Computed values

cubic KNbO₃
functional: rSCAN
cell volume (Z = 1): 65.23 Å³

MnFe₃Pd₄ (P4mm)
functional: DFT-r2SCAN
conventional cell volume: 111.9 Å³
number of atoms in the cell: 8
volume per atom: 13.99 Å³

Heusler Ni₂HfSn
functional: BLYP
conventional cell volume (Z = 4): 259.8 Å³
volume per atom: 16.24 Å³

TiP₂S₆ (Fdd2)
functional: DFT-PBEsol
cell volume V (Z = 8): 1852 Å³

PaP₂ (P4/nmm)
functional: r²SCAN+rVV10
cell volume: 116.4 Å³
number of atoms in the cell: 6
volume per atom: 19.40 Å³

BaSiTe₃ (P1̄)
functional: DFT-HSE06
cell volume: 379.1 Å³
number of formula units Z: 2

MgLuNi₂P₂ (P3̄m1)
functional: HSE12s
unit cell volume: 90.27 Å³
number of formula units Z: 1
volume per atom: 15.05 Å³

FeGa2O4 (Imma)
functional: r²SCAN+U
unit cell volume (Z = 4): 292.0 Å³
volume per atom: 10.43 Å³

BaCoGa6 (P4/mmm)
functional: DFT-PBEsol
cell volume V: 149.1 Å³
number of formula units Z: 1
volume per atom: 18.64 Å³

Ti₂TaAl₃ (P2/m)
functional: DFT-HSE06
cell volume: 96.86 Å³
number of atoms in the cell: 6
volume per atom: 16.14 Å³

full-Heusler MnNi₂Sb
functional: MACE-MPA-0 (machine-learned potential)
unit cell volume: 225.8 Å³
number of formula units Z: 4
volume per atom: 14.11 Å³

K₂InCuCl₆ (Fm3̄m)
functional: DFT-PBEsol
cell volume V (Z = 4): 983.9 Å³